r2SCAN+U gives Zn2CrV3O8 [R-3] a principal EFG component Vzz at the Zn site of 1.10 ×10²¹ V/m², an asymmetry parameter of the electric field gradient at Zn of 0.00, a modulus of the zinc nuclear quadrupole coupling e²Qq/h of 3.26 MHz, a Zn NQR frequency ν_NQR (highest line) of 0.978 MHz, a principal EFG component Vzz at the Cr site of 0.094 ×10²¹ V/m² and an asymmetry parameter of the electric field gradient at Cr of 0.00.